Mg3HgS4 [P-43m] by MS0 → unit cell volume 186.9 Å³, number of formula units Z 1
CaCu4Bi2 [R-3m] by MACE-MPA-0 (machine-learned potential) → volume of the unit cell (hexagonal axes, 21 atoms) 422.7 Å³
C4H5BrN2O [P-1, #2] by HSE06+D3 → unit-cell volume (26 atoms) 293.4 Å³
La5Ge3N [I4/mcm] by r2SCAN → volume of the conventional unit cell 997.9 Å³, number of atoms in the cell 36
P1 Ta2 Te2 [R-3m, #166] by r²SCAN+rVV10 → cell volume V (hexagonal axes) 346.5 Å³, number of formula units Z 3
Ba1 C4 O4 [I4/mcm, #140] by r2SCAN → cell volume V 504.0 Å³, number of atoms in the cell 36, volume per atom 14.00 Å³
Cr1 O3 V1 [R-3, #148] by PBE → unit cell volume (hexagonal axes) 295.8 Å³, number of formula units Z 6
Ca1 Mn1 Sn1 [P4/nmm, #129] by MACE-MPA-0 (machine-learned potential) (remark: not the ground state) → cell volume V (6 atoms) 153.4 Å³
RbY4Ge5 [Cmcm] by PBEsol → unit cell volume 1047 Å³, number of atoms in the cell 40
PbAl2SnO6 [Amm2] by r2SCAN → unit-cell volume (20 atoms) 225.9 Å³, volume per atom 11.30 Å³
Ag1 Be1 Cs1 S2 [Cmme, #67] by r2SCAN → cell volume V 488.8 Å³, number of atoms in the cell 20
Na2TaNbO6 [R-3] by PBEsol → volume of the conventional unit cell (hexagonal axes) 355.6 Å³, number of atoms in the cell 30
PtPbSeTe [P4/mmm] by PBEsol → cell volume V (4 atoms) 95.74 Å³
SrTiO3 [P4mm] by RPBE → unit cell volume (5 atoms) 63.37 Å³
As5 Sc7 Te2 [R-3m, #166] by PBEsol → unit cell volume (hexagonal axes, 42 atoms) 883.3 Å³, volume per atom 21.03 Å³
Al2 In4 P8 Si1 Zn1 [P2, #3] by r²SCAN+rVV10 → unit-cell volume 356.6 Å³, number of atoms in the cell 16
As4 Ga2 Hg1 Si1 [I-4, #82] by r2SCAN → unit cell volume 374.7 Å³, number of formula units Z 2
Al1 Fe2 Ga1 Ir4 [P4/mmm, #123] by r²SCAN+rVV10 → unit-cell volume 107.9 Å³, number of formula units Z 1, volume per atom 13.48 Å³
Cd1 In2 Mg1 Pt2 [P-4m2, #115] by HSE06 → conventional cell volume 129.1 Å³, number of formula units Z 1
La1 Rb1 S2 [R-3m, #166] by r2SCAN → unit-cell volume (hexagonal axes) 370.7 Å³, number of atoms in the cell 12
C5 Si4 Sn1 [I-4m2, #119] by PBEsol → volume of the unit cell 226.7 Å³, number of formula units Z 2
Pd2Cd [P63/mmc] by AM05 → cell volume V 96.65 Å³, number of atoms in the cell 6, volume per atom 16.11 Å³
Dy1 Na2 O6 Re1 [P2_1/c, #14] by r2SCAN → unit cell volume (Z = 2) 250.8 Å³
Ti4CoIrAl4 [P-1] by r2SCAN (remark: doubtful: the cells may be in different spin or electronic states, so their differences needn't come from the stated change) → volume of the unit cell (10 atoms) 150.7 Å³